Calculated properties

monoclinic Na4GaCl5 in C2/m by HSE → unit cell volume (Z = 2) 475.2 Å³
YTiN in P4/nmm by TM → unit cell volume (6 atoms) 96.02 Å³
hexagonal magnesium diboride by LDA → unit cell volume (Z = 1) 27.70 Å³, volume per atom 9.234 Å³
PbSnSeTe in Pmm2 by HISS → unit cell volume (8 atoms) 248.6 Å³, volume per atom 31.07 Å³
rhombohedral B13N2 in R-3m by r²SCAN → unit cell volume (hexagonal axes) 322.3 Å³, number of formula units Z 3
rhombohedral Ga2Zr5N3 in R-3m by GGA-PBE → unit cell volume (hexagonal axes) 462.0 Å³, number of atoms in the cell 30
Cd3Zn4S3Se4 in R3m by GGA-PBEsol → unit cell volume (hexagonal axes, 42 atoms) 794.7 Å³, volume per atom 18.92 Å³
orthorhombic Ca2VO4 in Cmce by r²SCAN → unit cell volume 330.1 Å³, number of atoms in the cell 28
tetragonal Pt5SiSb in P4/mmm by r²SCAN → unit cell volume (7 atoms) 112.9 Å³, volume per atom 16.13 Å³
rhombohedral Sc2YAl2N5 in R3m by r²SCAN → unit cell volume (hexagonal axes, 30 atoms) 322.9 Å³
WNb in Pm-3m by LDA → unit cell volume (Z = 1) 32.16 Å³, volume per atom 16.08 Å³
hexagonal InGaO3 by vdW-DF-cx → unit cell volume 116.4 Å³, number of atoms in the cell 10
Mo2SSe3 in P2/m by r2SCAN+D3(BJ) → unit cell volume 237.8 Å³, number of formula units Z 2
hexagonal Ce7Ni3 in P63mc by rVV10 → unit cell volume (Z = 2) 493.8 Å³
TiSiC2 in R3m by GGA-PBEsol → unit cell volume (hexagonal axes) 138.9 Å³, number of atoms in the cell 12
tetragonal CuRh2Pt in I4/mmm by r2SCAN+SOC → unit cell volume 108.9 Å³, number of formula units Z 2